Computed values

- FeZr$_6$Cl$_{15}$ [No. 229]: r²SCAN+rVV10 minimum iron–zirconium bond distance d$_{min}$ 2.44 Å, minimum zirconium–chlorine bond distance d$_{min}$ 2.54 Å
- La$_2$RuAuIn [No. 11]: r²SCAN minimum ruthenium–indium bond distance d$_{min}$ 2.71 Å, minimum lanthanum–ruthenium bond distance d$_{min}$ 2.79 Å, minimum gold–indium bond distance d$_{min}$ 2.94 Å
- La$_2$YMg [No. 44]: r²SCAN minimum yttrium–magnesium bond distance d$_{min}$ 3.24 Å, minimum lanthanum–magnesium bond distance d$_{min}$ 3.40 Å
- KMgInP$_2$ [No. 12]: r²SCAN+rVV10 minimum magnesium–phosphorus bond distance d$_{min}$ 2.54 Å, minimum indium–phosphorus bond distance d$_{min}$ 2.55 Å, minimum potassium–phosphorus bond distance d$_{min}$ 3.21 Å
- CsRh(SO4)2 [P-3]: r²SCAN minimum sulfur–oxygen bond distance d$_{min}$ 1.46 Å, minimum rhodium–oxygen bond distance d$_{min}$ 2.03 Å, minimum cesium–oxygen bond distance d$_{min}$ 3.08 Å
- Mg3Fe2O7 [Cmc21]: r²SCAN+U minimum iron–oxygen bond distance d$_{min}$ 1.84 Å, minimum magnesium–oxygen bond distance d$_{min}$ 2.01 Å
- B2 KF: r²SCAN minimum potassium–fluorine bond distance d$_{min}$ 2.75 Å
- MgZnGa [No. 12]: r²SCAN minimum zinc–gallium bond distance d$_{min}$ 2.50 Å, minimum magnesium–gallium bond distance d$_{min}$ 2.88 Å
- MgRhAl$_5$ [No. 123]: r²SCAN minimum rhodium–aluminum bond distance d$_{min}$ 2.51 Å, d$_{NN}$(Al–Al) 2.71 Å, minimum magnesium–aluminum bond distance d$_{min}$ 2.86 Å
- Cu$_3$S$_2$ [No. 113]: r²SCAN minimum copper–sulfur bond distance d$_{min}$ 2.27 Å
- BaSr2Ag9 [R-3m]: r²SCAN d$_{NN}$(Ag–Ag) 2.86 Å, minimum strontium–silver bond distance d$_{min}$ 3.38 Å, minimum barium–silver bond distance d$_{min}$ 3.39 Å
- LiCd3 [P63/mmc]: r²SCAN minimum lithium–cadmium bond distance d$_{min}$ 2.98 Å